Q: What does PBEsol+DMFT give for Co4Rh5Zn (P4/mmm) (-1% uniaxial strain along [100])?
A: The maximum PM-phase persistent d-shell moment is 0.820 μ_B, the max. d-shell μ$_{inst}$ is 1.684 μ_B and the quasiparticle mass enhancement factor m*/m$_{b}$ is 1.911.

Task: estimate the PBEsol+DMFT result for cubic MnRh (#221).
Answer: maximum PM-phase persistent d-shell moment 3.726 μ_B and max. d-shell μ$_{inst}$ 3.867 μ_B

Task: estimate the PBEsol+DMFT result for cubic Co$_{4}$FeZr (#216) (biaxially strained by -3.6% in the (001) plane, cell otherwise fixed).
Answer: maximum PM-phase persistent d-shell moment 2.410 μ_B and max. d-shell μ$_{inst}$ 2.663 μ_B

Q: What does PBEsol+DMFT give for tetragonal Cr$_{2}$Rh$_{3}$ (#139)?
A: The maximum PM-phase persistent d-shell moment is 0.658 μ_B, the max. d-shell μ$_{inst}$ is 2.214 μ_B and the quasiparticle mass enhancement factor m*/m$_{b}$ is 1.494.

Q: What does PBEsol+DMFT give for cubic Fe$_{3}$In (#221)?
A: The maximum PM-phase persistent d-shell moment is 2.097 μ_B and the max. d-shell μ$_{inst}$ is 2.488 μ_B.

Task: estimate the PBEsol+DMFT result for trigonal LiRhSe$_{2}$ (#164).
Answer: maximum PM-phase persistent d-shell moment 0.035 μ_B and max. d-shell μ$_{inst}$ 1.165 μ_B

Task: estimate the PBEsol+DMFT result for tetragonal Ni$_{4}$SbSn (#99).
Answer: maximum PM-phase persistent d-shell moment 0.085 μ_B, max. d-shell μ$_{inst}$ 0.980 μ_B and quasiparticle mass enhancement factor m*/m$_{b}$ 1.427

Q: What does PBEsol+DMFT give for NbCo7 (Fm-3m)?
A: The maximum PM-phase persistent d-shell moment is 0.656 μ_B, the max. d-shell μ$_{inst}$ is 1.728 μ_B and the quasiparticle mass enhancement factor m*/m$_{b}$ is 1.825.

Task: estimate the PBEsol+DMFT result for FeAl (Pm-3m).
Answer: maximum PM-phase persistent d-shell moment 0.579 μ_B, max. d-shell μ$_{inst}$ 1.730 μ_B and quasiparticle mass enhancement factor m*/m$_{b}$ 1.712

Task: estimate the PBEsol+DMFT result for orthorhombic ordered MnAl$_{1.5}$Ga$_{1.5}$ (#21) (+1.2% equibiaxial strain in (001)).
Answer: maximum PM-phase persistent d-shell moment 1.882 μ_B and max. d-shell μ$_{inst}$ 2.535 μ_B

Q: What does PBEsol+DMFT give for tetragonal CrNi$_{3}$Pt$_{4}$ (#139) (-3.6% uniaxial deformation along [001], cell otherwise fixed)?
A: The maximum PM-phase persistent d-shell moment is 2.403 μ_B and the max. d-shell μ$_{inst}$ is 2.951 μ_B.

Q: What does PBEsol+DMFT give for PbRuTeO6 (P312) (at 5 GPa)?
A: The maximum PM-phase persistent d-shell moment is 1.658 μ_B and the max. d-shell μ$_{inst}$ is 2.033 μ_B.

Task: estimate the PBEsol+DMFT result for tetragonal CuLiO$_{4}$Sr$_{2}$ (#123) (keeping the LiSr$_{2}$AgO$_{4}$ lattice).
Answer: maximum PM-phase persistent d-shell moment 0.004 μ_B and max. d-shell μ$_{inst}$ 0.803 μ_B

Task: estimate the PBEsol+DMFT result for tetragonal Co$_{3}$CuNi$_{2}$ (#123).
Answer: maximum PM-phase persistent d-shell moment 1.163 μ_B, max. d-shell μ$_{inst}$ 1.707 μ_B and quasiparticle mass enhancement factor m*/m$_{b}$ 2.827

Task: estimate the PBEsol+DMFT result for monoclinic Pd$_{5}$Se (#12).
Answer: maximum PM-phase persistent d-shell moment 0.055 μ_B, max. d-shell μ$_{inst}$ 0.710 μ_B and quasiparticle mass enhancement factor m*/m$_{b}$ 1.113

Task: estimate the PBEsol+DMFT result for orthorhombic CoFe$_{3}$ (#71) (+1.5% equibiaxial strain in (010)).
Answer: maximum PM-phase persistent d-shell moment 2.195 μ_B and max. d-shell μ$_{inst}$ 2.566 μ_B

Task: estimate the PBEsol+DMFT result for tetragonal Ga$_{4}$Mn$_{5}$Zn (#123) (+0.8% equibiaxial strain in (001)).
Answer: maximum PM-phase persistent d-shell moment 2.700 μ_B and max. d-shell μ$_{inst}$ 3.051 μ_B

Q: What does PBEsol+DMFT give for hexagonal CGaNbTi (#186)?
A: The maximum PM-phase persistent d-shell moment is 0.053 μ_B, the max. d-shell μ$_{inst}$ is 1.691 μ_B and the quasiparticle mass enhancement factor m*/m$_{b}$ is 1.092.

Task: estimate the PBEsol+DMFT result for Mn2IrNi3Ga2 (P-4m2).
Answer: maximum PM-phase persistent d-shell moment 3.409 μ_B and max. d-shell μ$_{inst}$ 3.593 μ_B

Task: estimate the PBEsol+DMFT result for cubic CrPt$_{12}$V$_{3}$ (#229).
Answer: maximum PM-phase persistent d-shell moment 4.036 μ_B and max. d-shell μ$_{inst}$ 4.168 μ_B

Q: What does PBEsol+DMFT give for tetragonal Ba$_{2}$CuFeO$_{3}$S (#129) (-3.6% equibiaxial strain in (100))?
A: The maximum PM-phase persistent d-shell moment is 4.664 μ_B and the max. d-shell μ$_{inst}$ is 4.695 μ_B.

Q: What does PBEsol+DMFT give for hexagonal MoSi$_{2}$?
A: The maximum PM-phase persistent d-shell moment is 0.000 μ_B and the max. d-shell μ$_{inst}$ is 1.674 μ_B.

Task: estimate the PBEsol+DMFT result for K2AuMnBr6 (P-1).
Answer: maximum PM-phase persistent d-shell moment 4.263 μ_B and max. d-shell μ$_{inst}$ 4.347 μ_B

Task: estimate the PBEsol+DMFT result for PrNiSi2 (Amm2).
Answer: maximum PM-phase persistent d-shell moment 0.052 μ_B, max. d-shell μ$_{inst}$ 0.957 μ_B and quasiparticle mass enhancement factor m*/m$_{b}$ 1.073